B-divanadium pentoxide (C2/c), Sn dopant on a vanadium site, substitution level 1/12 by AM05 (remark: doubtful: it includes the strain energy of another functional's geometry) => ΔE_sub 5.11 eV
Sc8CuC4 (P-1), Hf substituting for Sc (site 1 of 2), 1 in 16 by r2SCAN => ΔE_sub -0.10 eV
NaCl-type scandium monosulphide, Na dopant on a Sc site, substitution level 1/16 by SOGGA => ΔE_sub 0.98 eV
Ga3Al2BAs6 (P1), Cd substituting for Al (site 1 of 2), 1 in 4 by HSE06 => ΔE_sub 1.90 eV
Ag4TeO4S (P213), Se dopant on a S site, substitution level 1/4 by PBEsol => ΔE_sub 3.17 eV
Ti9NbZn2 (P4/mmm), Hf dopant on a Ti site (site 2 of 4), substitution level 1/18 by PET-OMAD-S (machine-learned potential) => ΔE_sub 0.22 eV
InAl2P3 (P3m1), Ge dopant on an Al site (site 4 of 4), substitution level 1/16 by LAK (remark: doubtful: it includes the strain energy of another functional's geometry) => ΔE_sub 2.22 eV
1T-TiTe2 (P-3m1), Al substituting for Ti, 1 in 9 by vdW-DF-cx (remark: doubtful: it includes the strain energy of another functional's geometry) => ΔE_sub 1.54 eV
Zr2Si2TeSe (P4mm), As dopant on a Si site, substitution level 1/8 by HSE06 => ΔE_sub -0.19 eV
Hf2TiMoN2 (Amm2), C dopant on a N site (next to 4 Hf, 1 Mo and 1 Ti), substitution level 1/8 by HSE06 => ΔE_sub 1.46 eV
Cd2Hg4ZnTe7 (Cm), Sb dopant on a Te site (site 4 of 7), substitution level 1/21 by r²SCAN+D4 => ΔE_sub 1.63 eV
BaAs2P (C2/m), S dopant on a P site, substitution level 1/8 by optB88-vdW (remark: doubtful: it includes the strain energy of another functional's geometry) => ΔE_sub 0.41 eV
Na2Li2CaBi2 (R-3m), P dopant on a Bi site, substitution level 1/8 by r²SCAN+SOC => ΔE_sub -0.14 eV
keithconnite (Pd20Te7), Bi dopant on a Pd site (site 3 of 4), substitution level 1/20 by SG4 (remark: doubtful: it includes the strain energy of another functional's geometry) => ΔE_sub 0.74 eV
TaGe (P213), As substituting for Ge, 1 in 16 by MACE-MPA-0 (machine-learned potential) => ΔE_sub -0.31 eV
AgGaO2 (Pna21), Cd substituting for Ga, 1 in 8 by AM05 (remark: doubtful: it includes the strain energy of another functional's geometry) => ΔE_sub 3.33 eV
2H-barium nickel trioxide (P63/mmc), Ge dopant on an O site, substitution level 1/18 by r2SCAN (remark: doubtful) => ΔE_sub 3.05 eV
Sc4Zn (I4/mmm), Li dopant on a Zn site, substitution level 1/5 by PBEsol => ΔE_sub 1.02 eV
Mn3SnGe2 (P6/mmm), Si dopant on a Ge site, substitution level 1/12 by MACE-MPA-0 (machine-learned potential) => ΔE_sub -0.24 eV
Zr2Se (P63/mmc), Te dopant on a Se site, substitution level 1/8 by r²SCAN+D3(BJ)-ATM => ΔE_sub 1.45 eV